Ba4HfTi3O12 in R3m by r2SCANh -> calculated band-gap energy (incl. SOC) 3.47 eV, calculated density 6.71 g/cm^3, E$_{compound}$ − E$_{competing}$ phases 8 meV/atom
wurtzite-stannite copper magnesium tin sulfide, temperature: 300, bands: hse06, carriers: holes, doping: 19 by derived from HSE06 and from r2SCAN's bands fitted to HSE06's (with spin-orbit coupling) -> calculated band-gap energy (incl. SOC) 1.54 eV; vs measured: Cu2MgSnS4 (I-42m): band gap = 1.6 eV
BaPb3Ti4O12 in I4mm, temperature: 300, bands: hse06, carriers: holes, doping: 19 by derived from HSE06 and from r2SCAN's bands fitted to HSE06's (with spin-orbit coupling) -> calculated band-gap energy (incl. SOC) 3.18 eV
HgCdV$_4$O$_{12}$ in #2 by HSE06 hybrid DFT -> calculated band-gap energy (incl. SOC) 3.16 eV